r2SCAN run on GdPdHg [P-62m] finished: electric field gradient (EFG) Vzz at gadolinium nuclei = -2.21 ×10²¹ V/m², Gd NQCC (absolute value) = 68.0 MHz, maximum gadolinium nuclear quadrupole resonance (NQR) frequency = 34.9 MHz
HSE06 run on amorphous WO3, Cl incorporated on the O site (Cl_{O}), mean over sites (remark: this method failed its lab check; a learned potential made the glass; the carrier often lies away from the defect) finished: acceptor ionization energy (-1/0) = 3.46 eV, (-1/0) acceptor level below the conduction band = 0.31 eV, (-1/+1) transition level above the valence band = 3.37 eV, (-1/+1) transition level below the conduction band = 0.40 eV
r2SCAN+rVV10 run on FeIrSb6 [C2/m] finished: Fe-3d N(EF) per eV per Fe atom = 0.088, Ir-5d N(EF) per eV per Ir atom = 0.012, Sb-5s N(EF) per eV per Sb atom = 0.002, Sb-5p N(EF) per eV per Sb atom = 0.017
DD-RSH-CAM run on CaBi2HfO6 [R3], Sn incorporated on the Bi sublattice (Sn_{Bi}), site 3a at 0 0 0.71 finished: (-1/+1) transition level above the valence band = 2.67 eV, (-1/+1) transition level below the conduction band = 2.29 eV
PBEsol run on GeS2 [I-42d], +3% biaxial strain in the (001) plane finished: softest optical mode frequency at q = 0 (negative if unstable) = 88.22 cm^-1
HSE06 run on Li2WO3(TeO3) [P2_1/c] finished: computed direct gap Eg^dir = 4.92 eV, computed electronic band gap Eg with SOC included = 4.80 eV, computed minimum direct band gap with spin-orbit coupling = 4.83 eV
r2SCAN run on Ba10Al3Ge7 [P6_3/mcm] finished: μ0M = 0.013 T, spin polarisation at the Fermi level = 40 %
r2SCAN+rVV10 run on Ba4TeS3 [Cmmm], at 600 K finished: phononic part of the thermal conductivity for heat flow along the crystallographic a axis = 1.5 W/m-K, lattice contribution to the b-axis thermal conductivity = 1.2 W/m-K, lattice thermal conductivity along [001] = 1.6 W/m-K